Simulation summary

Q: What does GGA-PBEsol give for ZrMnCoSi (F-43m)?
A: The volume of the conventional unit cell (16 atoms) is 204.5 Å³ and the volume per atom is 12.78 Å³.